Calculated properties

## hexagonal YInO3 (#185), substitutional F on the O site (FO), 6c site at fractional coordinates (0.31, 0, 0.1), growth optimized for forming this defect
r²SCAN with HSE06 band edges results
energy of formation for net charge +1 with the electron chemical potential at the VBM: -2.56 eV
energy of formation for net charge 0 with the electron chemical potential at the VBM: 0.97 eV

## beta-NaGaO2, Na-on-Ga antisite (NaGa), growth conditions giving the lowest defect formation energy
r²SCAN with HSE06 band edges results
energy of formation for net charge -1 with the electron chemical potential at the VBM: 4.88 eV
energy of formation for net charge -2 with the electron chemical potential at the VBM: 8.32 eV

## MgCdZn2Te4 (I-42m), Al on Mg's site, in the growth that favours it most
r²SCAN+rVV10 with HSE06 band edges results
energy of formation for net charge +1 with the electron chemical potential at the VBM: -1.10 eV
energy of formation for net charge 0 with the electron chemical potential at the VBM: 1.11 eV
energy of formation for net charge -1 with the electron chemical potential at the VBM: 3.58 eV

## Tb3CuSiSe7 (P63), N on Se's site, site 6c at 0.1 0.58 0.74, in the growth that favours it most
r²SCAN with HSE06 band edges results
remark: further charges may be stable
energy of formation for net charge +1 with the electron chemical potential at the VBM: 2.97 eV
energy of formation for net charge 0 with the electron chemical potential at the VBM: 2.88 eV
energy of formation for net charge -1 with the electron chemical potential at the VBM: 3.23 eV

## Sr2BiScO6 (#14), missing Sc atom (VSc), growth conditions giving the lowest defect formation energy
r²SCAN with HSE06 band edges results
energy of formation for net charge +3 with the electron chemical potential at the VBM: 2.19 eV
energy of formation for net charge +2 with the electron chemical potential at the VBM: 2.73 eV
energy of formation for net charge +1 with the electron chemical potential at the VBM: 3.79 eV
energy of formation for net charge 0 with the electron chemical potential at the VBM: 5.32 eV
energy of formation for net charge -3 with the electron chemical potential at the VBM: 10.07 eV

## AgBi3O2(PO4)2 (#1), missing Bi atom (VBi), Wyckoff position 1a at (0.18, 0.59, 0.07), chemical potentials set by the host's decomposition phases
r²SCAN with HSE06 band edges results
energy of formation for net charge +1 with the electron chemical potential at the VBM: 2.56 eV
energy of formation for net charge -2 with the electron chemical potential at the VBM: 4.50 eV
energy of formation for net charge -3 with the electron chemical potential at the VBM: 6.09 eV

## CuPt-ordered GaAlAs2, Al interstitial (Al_i), growth conditions giving the lowest defect formation energy
r²SCAN with HSE06 band edges results
energy of formation for net charge +3 with the electron chemical potential at the VBM: 1.06 eV

## Sr2CaO3 (#164), substitutional F on the O site (FO), 2d (1/3, 2/3, z) with z = 0.85, growth limit where the defect's ΔHf is lowest
r²SCAN with HSE06 band edges results
energy of formation for net charge +1 with the electron chemical potential at the VBM: -3.50 eV
energy of formation for net charge 0 with the electron chemical potential at the VBM: 1.34 eV

## Mg2CdZnSe4 (#121), substitutional Al on the Mg site (AlMg), growth conditions giving the lowest defect formation energy
r²SCAN+rVV10 with HSE06 band edges results
energy of formation for net charge +1 with the electron chemical potential at the VBM: -1.79 eV
energy of formation for net charge 0 with the electron chemical potential at the VBM: 0.89 eV

## Ca3Al2Si3O12 garnet, Si-on-Al antisite (SiAl), growth conditions giving the lowest defect formation energy
r²SCAN with HSE06 band edges results
energy of formation for net charge +1 with the electron chemical potential at the VBM: -3.18 eV
energy of formation for net charge -1 with the electron chemical potential at the VBM: 10.12 eV

## MgZnSn2As4 (#82), missing As atom (VAs), growth conditions giving the lowest defect formation energy
r²SCAN+rVV10 with HSE06 band edges results
energy of formation for net charge +1 with the electron chemical potential at the VBM: 1.34 eV
energy of formation for net charge 0 with the electron chemical potential at the VBM: 1.64 eV
energy of formation for net charge -1 with the electron chemical potential at the VBM: 2.20 eV

## BaMgTe2 (#62), Mg interstitial (Mg_i), growth conditions giving the lowest defect formation energy
r²SCAN+rVV10 with HSE06 band edges results
remark: further charges may be stable
energy of formation for net charge +2 with the electron chemical potential at the VBM: -1.37 eV